First-principles data

In$_{3}$CrO$_{6}$ (R$\bar{3}$) by r2SCAN+DMFT at 600 K → magnetic-ion contribution to the states at the poorer edge of that gap 1 %
SrGaAlTe$_{4}$ (P4/nbm) by r2SCAN+rVV10 → Te c-axis RMS displacement at 298 K 0.108 Å, rms thermal displacement of Te atoms normal to the c axis at 298 K 0.117 Å
RbPuF$_{6}$ (R$\bar{3}$) by r2SCAN+U → formation energy -3.37 eV atom⁻¹
ScMg3Zn4 (I4/mmm) by DFT-r2SCAN → density of states at the Fermi level 0.37 per eV per atom
Sr$_{15}$ZnGe$_{16}$O$_{48}$ (Cm) by r2SCANh → net magnetization 0.00 Bohr magnetons per atom
LaF$_{2}$I (R$\bar{3}$m), neutral La vacancy defect, 32-atom simulation cell, with respect to the elemental phases by rVV10 → formation energy E$_{f}$ 9.89 eV
Li$_{2}$Ga (Cmcm) by DFT-r2SCAN → average partial charge on lithium by Bader partitioning 0.84 e, average partial charge on gallium by Bader partitioning -1.68 e
SrMg$_{9}$Ga$_{2}$ (I4$_{1}$/amd) by DFT-r2SCAN → interband ε$_{2}$ at 3 eV 6.8, interband ε$_{2}$ at 5 eV 1.6
ordered MgTe$_{0.5}$Se$_{0.5}$ (P4/mmm) by BLYP+D3(BJ) → cell volume per atom 22.6 Å^3/atom
SrLaSn$_{2}$SiP$_{3}$S$_{12}$ (P1) by DFT-r2SCAN → formation energy -0.95 eV atom⁻¹
BaLaS$_{2}$F (P4/nmm), biaxially strained by -1% in the (100) plane by DFT-PBEsol → cell volume per atom 24.8 Å^3/atom
phosphenic fluoride (P2$_{1}$2$_{1}$2$_{1}$) by r2SCAN and r2SCAN+rVV10 → largest component of the Pockels tensor 0.51 pm/V, largest product of the cubed refractive index and the Pockels coefficient 1.78 pm/V, highest n³r normalized by the relative permittivity in the field direction 0.44 pm/V